| Compound | Symmetry | Functional | Cell volume (10 atoms) [Å³] | Volume per atom [Å³] |
|---|---|---|---|---|
| BaNbS₃ | P6₃/mmc, #194 | MACE-MPA-0 (machine-learned potential) | 236.1 | 23.61 |